compound & space group & theory & absorption cross section per unit volume of a small sphere in water from 400 to 700 nm [μm²/μm³] & absorption cross section per unit volume of a small sphere in water from 700 to 1350 nm [μm²/μm³] \\
\hline
Sc$_{5}$Ir$_{4}$Cu intermetallic & P4/mmm & r2SCAN & 23 & 3.7 \\
Ba$_{5}$InGa$_{5}$ intermetallic & P-6m2 & r2SCAN & 15 & 5.5 \\
Ir$_{2}$La$_{6}$AsSe$_{3}$ & C2/m & r2SCAN+rVV10 & 7.6 & 9.5 \\
LaTiTaIr$_{2}$ intermetallic & I-4m2 & r2SCAN & 14 & 5.7 \\
copper selenide (CuSe$_{2}$) & C2/m & r2SCAN & 20 & 13 \\
HfMn$_{3}$Rh$_{4}$ intermetallic & Im-3m & r2SCAN & 14 & 4.4 \\
calcium lanthanum hafnium arsenide (CaLa$_{2}$HfAs$_{4}$) & P2/m & r2SCAN+rVV10 & 12 & 4.9 \\
VFeNiGa & I-4m2 & r2SCAN & 11 & 3.9 \\
VFeCoZn intermetallic & F-43m & r2SCAN & 9.2 & 3.9 \\
Ti2Ni2Cu2GaAl & P-4m2 & r2SCAN & 12 & 6.0 \\
TaNb4Al & C2/m & r2SCAN & 13 & 3.6 \\
L12 Fe$_{3}$Ge & - & r2SCAN & 18 & 5.2 \\